Simulation summary

Crystal & Symmetry & Case & Method & Result \\
\hline
LaAgOTe & P4/nmm & holes & r²SCAN + SOC & maximum power factor per unit relaxation time (PF/τ) for Seebeck magnitudes ≥ 100 μV/K at room temperature 3.5 ×10¹⁰ W/(m K² s); maximum power factor per unit relaxation time (PF/τ) for Seebeck magnitudes ≥ 100 μV/K at 600 K 13 ×10¹⁰ W/(m K² s) \\
AlScO$_3$ & No. 148 & n-type carriers & r²SCAN + SOC & maximum PF/τ at room temperature 31 ×10¹⁰ W/(m K² s); maximum PF/τ at 600 K 47 ×10¹⁰ W/(m K² s); maximum PF/τ at 900 K 54 ×10¹⁰ W/(m K² s) \\
Lu3NbO7 & P-1 & holes & HSE06 + SOC & maximum PF/τ at room temperature 9.4 ×10¹⁰ W/(m K² s); maximum PF/τ at 600 K 13 ×10¹⁰ W/(m K² s); maximum PF/τ at 900 K 15 ×10¹⁰ W/(m K² s) \\
AlRbF$_4$ & No. 127 & n-type carriers & HSE06 + SOC & maximum PF/τ at room temperature 2.9 ×10¹⁰ W/(m K² s); maximum PF/τ at 600 K 8.2 ×10¹⁰ W/(m K² s); maximum PF/τ at 900 K 15 ×10¹⁰ W/(m K² s) \\